Simulation summary

Calculations on Sr2RuGa [R3m] with r2SCAN+rVV10 yield a shortest Ru–Ga distance of 2.46 Å, a shortest Sr–Ru distance of 3.23 Å and a shortest Sr–Ga distance of 3.24 Å. Calculations on LaVSb3 [Pbcm] with r2SCAN+rVV10 yield a shortest V–Sb distance of 2.76 Å, a Sb–Sb nearest-neighbor distance of 3.06 Å and a shortest La–Sb distance of 3.31 Å. Calculations on Fe2RhPt4Cu [P4mm] with r2SCAN yield a shortest Fe–Pt distance of 2.65 Å, a shortest Pt–Cu distance of 2.65 Å and a shortest Rh–Pt distance of 2.73 Å. With r2SCAN, we obtain for Sr2PdCu3Ga4 [P-4m2] a shortest Cu–Ga distance of 2.50 Å, a shortest Pd–Ga distance of 2.50 Å and a shortest Sr–Cu distance of 3.28 Å.